Simulation summary

Within r²SCAN, MoIr/GaSb(100) is found to have an interfacial energy of 0.60 J/m^2.

The (11-20) surface of TiSe (space group P-6m2) (6.7 Å film) was studied in HSE06, where its surface electron affinity (EA) equals 3.74 eV.

Within r2SCAN+rVV10, PbHfS3 (space group Pnma) is found to have an average self-force constant of Pb of 67 N/m, an average self-force constant of Hf of 172 N/m and an average self-force constant of S of 119 N/m.

AgAsP2Se6 (space group R-3) was studied in r2SCAN+rVV10, where its ab-plane effective electron mass equals 0.78 m0 and its electron m* (∥ c) equals 4.7 m0.